At the DFT-r2SCAN level, ZrNbMn4 (C2/m) shows a unit cell volume (24 atoms) of 374.9 Å³ and a volume per atom of 15.62 Å³.
At the DFT-r2SCAN level, Ra2TeH2 (I4/mmm) shows a unit cell volume (Z = 2) of 295.8 Å³ and a volume per atom of 29.58 Å³.
According to DFT-r2SCAN, hcp Cd (P63/mmc) has a unit cell volume of 44.39 Å³, a number of atoms in the cell of 2 and a volume per atom of 22.19 Å³.
At the r2SCAN+U level, Fe3RhO6 (Ia-3) shows a unit cell volume (Z = 8) of 842.4 Å³.
At the PET-MAD-S 1.6 (machine-learned potential) level, ordered In0.75Al0.25Sb (P4/mmm) shows a unit cell volume of 215.7 Å³ and a number of atoms in the cell of 8.
At the r2SCAN+rVV10 level, Ta(CN2)N (P-6m2) shows a unit cell volume of 66.75 Å³ and a number of atoms in the cell of 5.
According to GFN1-xTB (tight binding), GeSi5 (P2/m) has a unit cell volume of 268.0 Å³, a number of formula units Z of 2 and a volume per atom of 22.34 Å³.
According to MS-PBEl, YTlSnI6 (P312) has a unit cell volume (9 atoms) of 442.9 Å³ and a volume per atom of 49.21 Å³.
At the DFT-r2SCAN level, MnNiSi4 (P4/mmm) shows a unit cell volume (6 atoms) of 80.34 Å³.
According to DFT (LDA), GaAlP2 (P-4m2) has a unit cell volume of 80.34 Å³ and a number of formula units Z of 1.
According to MACE-MPA-0 (machine-learned potential), ordered Ta0.5Nb0.5N (P321) has a unit cell volume (12 atoms) of 136.1 Å³.
According to r2SCAN+rVV10, Sr3CaLa2Te6 (C2/m) has a unit cell volume of 835.4 Å³ and a number of formula units Z of 2.
According to DFT-r2SCAN, CsRbBr2F12 (R-3m) has a unit cell volume (hexagonal axes) of 829.3 Å³, a number of formula units Z of 3 and a volume per atom of 17.28 Å³.
According to DFT-HSE06, BeCN2 (I-4m2) has a unit cell volume of 75.68 Å³ and a number of formula units Z of 2.
According to r2SCAN+rVV10, BaAg2S2 (P-3m1) has a unit cell volume of 118.2 Å³, a number of atoms in the cell of 5 and a volume per atom of 23.64 Å³.
At the PET-OMat-S (machine-learned potential) level, lacunar spinel GaTa4Se8 shows a unit cell volume of 1161 Å³ and a number of atoms in the cell of 52.